Simulation summary

Within HSE06, Zn2GaO2N (Cmc21, no. 36) is found to have a cell volume (24 atoms) of 281.8 Å³.

Within r²SCAN, Sr2Sn2V4WMoO22 (P1, no. 1) is found to have a cell volume of 468.5 Å³ and a number of atoms in the cell of 32.

potassium triiodomercurate (Pna21, no. 33) was studied in r2SCAN+rVV10, where its cell volume (20 atoms) equals 811.6 Å³ and its volume per atom equals 40.58 Å³.

CoRuFe16 (C2/m, no. 12) was studied in PBEsol, where its cell volume equals 363.2 Å³ and its number of atoms in the cell equals 36.

Within MACE-MPA-0+D3(BJ) (machine-learned potential), La2Ag2Ti3O10 (I4/mmm) is found to have a cell volume (34 atoms) of 426.4 Å³.

Within r2SCAN+rVV10, BiAsO4 (I41/a) is found to have a cell volume of 300.7 Å³ and a number of atoms in the cell of 24.

Within r2SCAN+SOC, MgLi3 (P63/mmc) is found to have a cell volume (8 atoms) of 164.3 Å³.

Within SevenNet-0+D3(BJ) (machine-learned potential), K2LiAlH6 (Fm-3m) is found to have a cell volume (Z = 4) of 456.4 Å³ and a volume per atom of 11.41 Å³.